{"compound": "Ag2UBr6", "space_group": "R-3", "method": "r2SCAN+U", "electrons per atom (filled shells, Ag 4d)": 9.9, "band centre from the valence band top (filled shells, Ag 4d) [eV]": -2.19, "electrons per atom (filled shells, U 6d)": 2.2, "electrons per atom (filled shells, U 5f)": 2.8, "band centre from the valence band top (filled shells, U 5f) [eV]": -0.86, "electrons per atom (filled shells, Br 4p)": 5.3}
{"compound": "BaSrCa2In2", "space_group": "P-3m1, no. 164", "method": "DFT (r2SCAN)", "electrons per atom (filled shells, Ba 5p)": 6.0, "band centre from the Fermi level (filled shells, Ba 5p) [eV]": -14.10, "electrons per atom (filled shells, In 5s)": 1.7, "band centre from the Fermi level (filled shells, In 5s) [eV]": -5.01, "electrons per atom (filled shells, In 5p)": 3.5, "band centre from the Fermi level (filled shells, In 5p) [eV]": -0.85}
{"compound": "CeAsOSe2", "space_group": "P21/m", "method": "DFT (r2SCAN)", "electrons per atom (filled shells, As 4p)": 2.5, "band centre from the Fermi level (filled shells, As 4p) [eV]": -4.26, "electrons per atom (filled shells, O 2p)": 4.7, "band centre from the Fermi level (filled shells, O 2p) [eV]": -4.44, "electrons per atom (filled shells, Se 4p)": 4.3, "band centre from the Fermi level (filled shells, Se 4p) [eV]": -3.20}
{"compound": "Ca2Ni4As3P", "space_group": "P-4m2, no. 115", "method": "DFT (r2SCAN)", "electrons per atom (filled shells, P 3p)": 3.9, "band centre from the Fermi level (filled shells, P 3p) [eV]": -4.31}
{"compound": "Rb2Pt(CN)4", "space_group": "Imma, no. 74", "method": "DFT (r2SCAN)", "electrons per atom (filled shells, Rb 4p)": 6.0, "band centre from the valence band top (filled shells, Rb 4p) [eV]": -9.36, "electrons per atom (filled shells, Pt 5d)": 8.6, "band centre from the valence band top (filled shells, Pt 5d) [eV]": -2.64, "electrons per atom (filled shells, C 2p)": 2.6, "band centre from the valence band top (filled shells, C 2p) [eV]": -3.65}
{"compound": "Sc2FeGa8", "space_group": "P4/mmm", "method": "DFT (r2SCAN)", "electrons per atom (filled shells, Ga 4p)": 2.1, "band centre from the Fermi level (filled shells, Ga 4p) [eV]": -3.93}
{"compound": "Ce3NiSi3", "space_group": "Imm2, no. 44", "method": "DFT (r2SCAN)", "electrons per atom (filled shells, Ce 5d)": 2.3, "band centre from the Fermi level (filled shells, Ce 5d) [eV]": -2.10, "electrons per atom (filled shells, Ce 4f)": 1.1, "band centre from the Fermi level (filled shells, Ce 4f) [eV]": -0.43, "electrons per atom (filled shells, Ni 3d)": 8.8, "band centre from the Fermi level (filled shells, Ni 3d) [eV]": -2.14}
{"compound": "NiRh4Cu", "space_group": "P4/mmm, no. 123", "method": "DFT (r2SCAN)", "electrons per atom (filled shells, Ni 3d)": 8.7, "band centre from the Fermi level (filled shells, Ni 3d) [eV]": -2.23, "electrons per atom (filled shells, Rh 4d)": 8.2, "band centre from the Fermi level (filled shells, Rh 4d) [eV]": -2.98, "electrons per atom (filled shells, Cu 3d)": 9.7, "band centre from the Fermi level (filled shells, Cu 3d) [eV]": -2.74}
{"compound": "Fe(SCN)2", "space_group": "C2/m, no. 12", "method": "r2SCAN+rVV10", "electrons per atom (filled shells, S 3p)": 4.3, "band centre from the valence band top (filled shells, S 3p) [eV]": -4.14}
{"compound": "C3H3IO2", "space_group": "Cmce", "method": "r2SCAN+rVV10", "electrons per atom (filled shells, C 2p)": 2.5, "band centre from the valence band top (filled shells, C 2p) [eV]": -4.91, "electrons per atom (filled shells, H 1s)": 0.6, "band centre from the valence band top (filled shells, H 1s) [eV]": -6.52, "electrons per atom (filled shells, O 2p)": 4.6, "band centre from the valence band top (filled shells, O 2p) [eV]": -3.96}
{"compound": "Ga2(HPO3)3·4H2O", "space_group": "P21, no. 4", "method": "DFT (r2SCAN)", "electrons per atom (filled shells, P 3p)": 1.5, "band centre from the valence band top (filled shells, P 3p) [eV]": -4.93, "electrons per atom (filled shells, O 2p)": 5.0, "band centre from the valence band top (filled shells, O 2p) [eV]": -2.81}
{"compound": "Ti9Fe2Ru18B8", "space_group": "P4/mbm, no. 127", "method": "DFT (r2SCAN)", "electrons per atom (filled shells, Ti 3d)": 2.7, "band centre from the Fermi level (filled shells, Ti 3d) [eV]": -2.19, "electrons per atom (filled shells, Fe 3d)": 6.4, "band centre from the Fermi level (filled shells, Fe 3d) [eV]": -3.57, "electrons per atom (filled shells, Ru 4d)": 7.3, "band centre from the Fermi level (filled shells, Ru 4d) [eV]": -2.86}